DFT results

1. Bi2MnTiO6 [Pc]: r2SCAN+U density 7.74 g/cm³
2. Hf3MnRh2 [P4/mmm]: r²SCAN mean Bader basin volume (Hf) 13.6 Å³, mean Bader basin volume (Mn) 17.2 Å³, mean Bader basin volume (Rh) 20.9 Å³
3. RhPd2Sn4 [C2/m]: r²SCAN interband ε2 (3 eV) 16, interband ε2 (5 eV) 7.9
4. Bi5Fe2O12 [C2/m], neutral Bi vacancy (VBi), 4i site at (0.31, 0, 0.15), Bi-rich conditions: r2SCAN+U (remark: Another defect let the crystal relax to a form that is 2 meV per atom lower, so the crystal is unstable at 0 K) change of net moment 3 μB
5. AsP5 [Cm], P-site Se (SeP), Wyckoff position 2a (0.26, 0, 0.14): r2SCAN+rVV10 with HSE06 band edges zero phonon line (hole capture at charge -1) 0.50 eV, relaxation energy (hole capture at charge -1) 0.27 eV, mean phonon energy (hole capture at charge -1) 19 meV, lower bound on the Huang Rhys factor (hole capture at charge -1) 14.3, classical barrier to nonradiative capture (hole capture at charge -1) 0.05 eV
6. Ru on Ga2AsP(001): r2SCAN with HSE06 band edges (remark: this method failed a lab check: a barrier's change between two contacts on one III–V crystal; this method failed a lab check: a barrier's change between two nitrides or other such compounds on Si or Ge) electron barrier 0.97 eV
7. Gd2ZrO5(11-2) surface [C2/c]: r²SCAN surface energy 0.88 J/m2
8. Ba8Ga2Ge [C2/m]: r²SCAN shear modulus 7.7 GPa, Young's modulus 19.4 GPa, Poisson ratio 0.27, density 4.58 g/cm³, hydrostatic bulk modulus 12.6 GPa, universal anisotropy index 1.8
9. BaCoC2O6 [R-3m], AFM stacking of FM (0001) layers: r2SCAN+rVV10 magnetic moment 0.00 μB/atom
10. vanadium(V) oxide (V2O5) [Pnma]: r2SCAN+rVV10 percent change of axes for 1 percent of volume (a) 0.26, percent change of axes for 1 percent of volume (b) 0.05, percent change of axes for 1 percent of volume (c) 0.69
11. Ag4(SeO4)I2 [Pna21]: r²SCAN electron effective mass 0.25 m_e
12. Sr2PN3 [Cmcm]: r²SCAN mean Bader basin volume (Sr) 17.7 Å³, mean Bader basin volume (P) 3.9 Å³, mean Bader basin volume (N) 17.2 Å³
13. Ba4Cu3TiO9 [Pm-3n]: r²SCAN bulk modulus 131 GPa
14. wurtzite-stannite Cu2CdSiS4: r2SCAN shifted to the HSE06 gap refractive index at 589 nm (along a) 2.61, refractive index at 589 nm (along b) 2.63, refractive index at 589 nm (along c) 2.68
15. Gd2NBr3 [P-1]: r2SCAN+rVV10 elastic constant (C45) -4.7 GPa, elastic constant (C46) -4.7 GPa, elastic constant (C56) -7.3 GPa
16. P42/mmc PtS(110) on C2/c Nb2O5(001): r2SCAN+rVV10 with HSE06 band edges valence offset (film less substrate) 2.76 eV, conduction offset (film less substrate) 0.22 eV
17. Cs2Ni2RhS4 [Fmmm]: r2SCAN+rVV10 site moments (Ni) 0.11 μB, site moments (Rh) 0.57 μB
18. BeGeSb2 [I-42d], mobile electrons: r2SCAN + SOC (remark: The undoped crystal's own electrons and holes change the coefficient by 10 μV/K or more up to 10¹⁹ per cm³ at 300 K, up to 10¹⁹ at 600 K and up to 10²⁰ at 900 K, and the second set's often at heavier doping and lower temperature too. Those values, of which some even have their sign reversed, hang on the gap, and on giving electrons and holes the same relaxation time. r2SCAN usually makes a gap too narrow. HSE06 gives these bands a gap of 0.36 eV) highest power factor over relaxation time (300 K) 7.3 ×10¹⁰ W/(m K² s), highest power factor over relaxation time (600 K) 28 ×10¹⁰ W/(m K² s), highest power factor over relaxation time (900 K) 59 ×10¹⁰ W/(m K² s)
19. K2BeSe2 [Ibam]: r2SCAN+rVV10 distance to the next valence band 0.22 eV
20. PbNbNO2 [P4/mmm], at p = 6 GPa: LDA volume 12.6 Å³/atom
21. MnScN [P4/mmm]: r²SCAN (remark: the magnetic order is undecided) largest atomic moment 3.79 μB, magnetisation 0.21 T, size of the spin polarisation at Fermi level 37 %, lead of parallel spins over the best other order -196 meV per magnetic atom
22. ScMgZrAl [F-43m]: r²SCAN states at the Fermi level 0.58 per eV per atom
23. gamma-copper iodide [F-43m]: HSE calculated band gap 2.60 eV [measured: band gap = 3.06 eV (sphalerite, 298 K)]
24. C [Immm]: HSE calculated least direct gap 1.55 eV, calculated band gap with spin-orbit coupling 1.36 eV [measured: C (diamond, Fd-3m): smallest direct gap = 7.02 eV (single crystal, 295 K, reflectance), band gap = 5.33 eV (indirect)]